Simulation summary

formula, space group, case, functional, remark, result, experimental value
Ir3MnLa2Sb4, "P-4m2, tetragonal", -, DFT-r2SCAN, -, saturation magnetic polarisation Js 0.21 T; spin polarization of the density of states at the Fermi level -3 %, -
Pt5Ni, "Cmmm, orthorhombic", -, DFT-r2SCAN, -, DOS at EF with SOC 0.78 per eV per atom; atomisation energy per atom including spin-orbit effects 5.06 eV/atom, -
Ba3Sn2P4, P21/c, -, r2SCAN+rVV10, -, "lattice thermal conductivity κa at room temperature from r2SCAN BTE calculations 2.97 W/mK; κph(300 K) parallel to b from the Peierls–Boltzmann equation at the r²SCAN level 2.02 W/mK; c-axis lattice thermal conductivity at room temperature from the Boltzmann transport equation with r2SCAN 2.60 W/mK; r2SCAN BTE mean free path Λ50 at 50% thermal conductivity accumulation at room temperature 49.6 nm; average lattice thermal conductivity κL at room temperature without isotope scattering (Boltzmann transport equation, r2SCAN) 2.49 W/mK; four-phonon contribution to the total scattering rate of heat-carrying phonons at room temperature (BTE, r2SCAN) 5.6 %", -
UBa2Na2O2S4, "P-1, triclinic", (001) in-plane biaxial strain of +1.5%, DFT-r2SCAN, -, a 6.484 Å; b lattice parameter 6.842 Å; c 6.730 Å; mass density 4.559 g cm⁻³; average distance from each atom to its closest neighbor 2.440 Å; minimum first-shell distance around Na 2.440 Å, -
Sr2MgPt4Zn3, P-4m2, -, DFT-r2SCAN, -, DOS at EF 0.34 per eV per atom, -
ZnPd6La2, "P-3m1, trigonal", -, DFT-r2SCAN, -, reflectance at a wavelength of 450 nm 51 %; reflectance at a wavelength of 550 nm 50 %; reflectance at a wavelength of 633 nm 50 %; reflectance at a wavelength of 650 nm 50 %, -
Ir3NiCa2, "R-3m, rhombohedral", -, DFT-r2SCAN, -, second-order elastic constant C11 278 GPa; second-order elastic constant C12 154 GPa; second-order elastic constant C13 88.7 GPa; second-order elastic constant C33 244 GPa; second-order elastic constant C44 62.8 GPa; second-order elastic constant C14 8.3 GPa, -
Sn2Ir2LiGe2 (0001), "R-3m, rhombohedral", -, RPBE, -, hydrogen adsorption energy calculated with the RPBE functional 0.07 eV; COOH adsorption energy (RPBE) 0.13 eV; RPBE ΔΔE_ads (H − COOH) -0.06 eV, -
B6P, "R-3m, rhombohedral", "P monovacancy, growth conditions giving the lowest defect formation energy", r2SCAN with HSE06 band edges, -, ΔEf(q = +2) with the Fermi energy at the VBM 3.29 eV; ΔEf(q = +1) with the Fermi energy at the VBM 3.07 eV; ΔEf(q = 0) with the Fermi energy at the VBM 4.26 eV; ΔEf(q = -1) with the Fermi energy at the VBM 5.62 eV; ΔEf(q = -2) with the Fermi energy at the VBM 8.21 eV; ΔEf(q = -3) with the Fermi energy at the VBM 11.59 eV, -
GaSr2GeN, "P2_1/m, monoclinic", -, r2SCAN + SOC, "The undoped crystal's own electrons and holes change the coefficient by 10 μV/K or more up to 10¹⁸ per cm³ at 300 K, up to 10¹⁹ at 600 K and up to 10²⁰ at 900 K, and the second set's often at heavier doping and lower temperature too. Those values hang on the gap, and on giving electrons and holes the same relaxation time. r2SCAN usually makes a gap too narrow. HSE06 gives these bands a gap of 0.50 eV", intrinsic σ/τ along the most conductive axis at room temperature 0.14 ×10¹⁸ per Ω m s; intrinsic σ/τ along the most conductive axis at 600 K 2.9 ×10¹⁸ per Ω m s; intrinsic σ/τ along the most conductive axis at 900 K 10 ×10¹⁸ per Ω m s; undoped σ/τ along the second-best conducting axis at room temperature 0.028 ×10¹⁸ per Ω m s; undoped σ/τ along the second-best conducting axis at 600 K 0.55 ×10¹⁸ per Ω m s; undoped σ/τ along the second-best conducting axis at 900 K 1.7 ×10¹⁸ per Ω m s, -
Hg4CdS3Te2, "Imm2, orthorhombic", -, DFT-PBEsol, without LO-TO splitting, highest Γ-point phonon frequency 245 1/cm, -
Fe4O5, "Cmcm, orthorhombic", "O vacancy hopping, ion charge: -2, path: the easiest that leads in all three directions", r2SCAN+U on a learned potential's paths, -, Em (3D) 1.26 eV, -
Au4MnHf, "P4/mmm, tetragonal", -, DFT-r2SCAN, "metallic, and in good metals electrons carry most of the heat", K/G 3.33; longitudinal elastic wave velocity (vl) 3.62 km s⁻¹; vt 1.67 km s⁻¹; average elastic wave velocity vm 1.89 km s⁻¹; Debye characteristic temperature 215 K; minimum lattice thermal conductivity κ_min 0.57 W/mK, -
wolframite-type WNiO4, -, -, DFT-HSE06, in its own antiferromagnetic order, net magnetization 0.00 Bohr magnetons per atom, -
Mo3CsSe3, "P6_3/m, hexagonal", n-type carriers, HSE06 + SOC, -, (S²σ/τ)_max at T = 600 K 9.8 ×10¹⁰ W/(m K² s); (S²σ/τ)_max at T = 900 K 9.8 ×10¹⁰ W/(m K² s), -
LiB, "P6_3/mmc, hexagonal", -, DFT-r2SCAN, -, bulk modulus B 72 GPa, bulk modulus 48 GPa